Compound	Symmetry	Case	Method	Remark	Result
Mg-Zr-Ga-Al compound Mg₂Zr₂GaAl	No. 187	-	r2SCAN meta-GGA	-	average atomic basin volume of magnesium from Bader analysis 6.2 Å³; average atomic basin volume of zirconium from Bader analysis 20.2 Å³; average atomic basin volume of gallium from Bader analysis 31.9 Å³; average atomic basin volume of aluminum from Bader analysis 32.2 Å³
Heusler MnCo₂Si	-	+1.5% biaxial strain parallel to (110)	MACE-MPA-0 (machine-learned potential)	-	lowest optical phonon frequency at Γ (imaginary shown as negative) 214.0 cm^-1
AuCu3-type uranium trialuminide	-	-	r2SCAN meta-GGA	-	U 6d contribution to N(EF) in states per eV per U atom 0.48; U 5f contribution to N(EF) in states per eV per U atom 0.90; Al 3p contribution to N(EF) in states per eV per Al atom 0.17
Y2ZnSnO6	C2/m	-	HSE06 hybrid DFT	-	calculated minimum direct band gap 4.412 eV; median ħω of optical transitions 10.20 eV
Ni10Si3O16	R-3m	-	r2SCAN meta-GGA	-	E_form -1.74 eV per atom
SrCaZrPbO6	R3	-	r2SCAN meta-GGA	-	C44 66.49 GPa; frequency of the highest optical mode at Γ in the computed cell 710.5 cm^-1; ν_VRH 0.295; polycrystalline longitudinal sound velocity 6.046 km s⁻¹; transverse elastic wave velocity in the polycrystal 3.262 km s⁻¹; Debye temperature from elastic constants 449.4 K
V-Co-Ni compound V₂Co₃Ni	No. 5	-	DFT (PBEsol)	-	a 4.260 Å; b lattice parameter 7.557 Å; c-axis lattice parameter 4.268 Å; density 8.585 g/cc; average nearest-neighbor distance 2.463 Å; conventional-cell β 108.2 degrees
Sr₂TeS	No. 123	-	r2SCAN+rVV10	-	CBM effective mass 0.37 m_e
monoclinic potassium yttrium tungstate	-	mobile electrons	r2SCAN + spin-orbit coupling	-	Seebeck coefficient α for a doping density of 1e+18/cm³ at 300 K -721 uV/K; Seebeck coefficient α for a doping density of 1e+19/cm³ at 300 K -523 uV/K; Seebeck coefficient α for a doping density of 1e+20/cm³ at 300 K -325 uV/K; Seebeck coefficient α for a doping density of 1e+21/cm³ at 300 K -131 uV/K
Mn-Co-Zn compound Mn₂Co₃Zn	No. 65	-	r2SCAN meta-GGA	-	Re εr at 633 nm wavelength 3.5; imaginary dielectric function ε2(633 nm) 17
Hg3SeTe2	I-4m2	-2.25% uniaxial strain along [100]	BLYP	-	total energy per atom referenced to zero strain 2.013 meV per atom; uniaxial stress (+ tensile, − compressive) -0.783 GPa
tetragonal InGaP₂(100) [zincblende (110)] with a cubic CuBr(110) overlayer	-	-	r2SCAN+rVV10	not checked against measurements	valence-band edge of the film above that of the substrate 0.49 eV; conduction-band edge of the film above that of the substrate -0.02 eV
sodium gallate	No. 33	mobile electrons	r2SCAN + spin-orbit coupling	-	maximum S²σ/τ at 300 K 2.5 ×10¹⁰ W/(m K² s); maximum S²σ/τ at 600 K 7.0 ×10¹⁰ W/(m K² s); maximum S²σ/τ at 900 K 13 ×10¹⁰ W/(m K² s)
xenon	No. 194	-	PET-OMAD-S+D3(BJ) (machine-learned potential)	-	mean atomic volume 55.1 Å³ per atom
Nb-V-Fe compound NbV₂Fe₃	No. 123	-	r2SCAN meta-GGA	metallic, and in good metals electrons carry most of the heat	Pugh's ductility index (B/G) 1.69; longitudinal sound velocity vL 5.57 km s⁻¹; speed of sound (transverse waves) 3.20 km s⁻¹; mean sound velocity vm 3.55 km s⁻¹; Debye characteristic temperature 447 K; κL,min 1.2 W m⁻¹ K⁻¹
ulexite (NaCaB₅O₆(OH)₆·5H₂O)	-	-	r2SCAN+rVV10	-	effective mass of electrons at an angle of 6° to the crystallographic a axis 0.57 m_e; conduction-band effective mass 8° off the ac-plane normal 0.62 m_e; me* at 6° from c 0.69 m_e